Simulation summary

## CaGe3S4 in Pm, #6
r2SCAN+rVV10 results
mean electron mass: 0.32 m_e

## Cd2SnCl8 in I-42m
r2SCAN+rVV10 results
mean electron mass: 0.59 m_e

## Ca3Th2HfP6 in C2/m, #12
r²SCAN results
mean electron mass: 0.27 m_e

## NaMgAl(SO4)3 in R3c
r²SCAN results
mean electron mass: 0.54 m_e

## PbCd5Te3S3 in P1, #1
GGA-PBEsol results
mean electron mass: 0.17 m_e

## CeEu2TaO6 in P2_1/c, #14
r2SCAN+U results
mean electron mass: 1.30 m_e

## alpha-metaboric acid (H3B3O6)
r2SCAN+rVV10 results
mean electron mass: 0.58 m_e

## TlNiP3O9 in R3, #146
r2SCAN+U results
mean electron mass: 11.00 m_e

## RhC6N6H3 in P-31m, #162
HSE results
mean electron mass: 2.14 m_e

## ordered Sr0.5Ca0.5TiN2 in P4mm, #99
LDA results
remark: doubtful
mean electron mass: 0.19 m_e

## ZnBr3 in C2, #5
HSE results
remark: doubtful
mean electron mass: 1.93 m_e

## BaFe2Se3 in Pmc2_1, #26
r2SCAN+rVV10 results
mean electron mass: 25.00 m_e

## ordered Cd0.4Mg0.6S0.6Se0.4 in Imm2, #44, (010) biaxial strain, ε = +1.6%
r²SCAN results
mean electron mass: 0.21 m_e

## Sr2AgO2I in R-3m, #166
GGA-PBEsol results
mean electron mass: 0.54 m_e

## Ca2Sb2O6(O2) in P-1
r²SCAN results
mean electron mass: 0.90 m_e

## Heusler Ru2TiSn in Fm-3m
r²SCAN results
mean electron mass: 1.00 m_e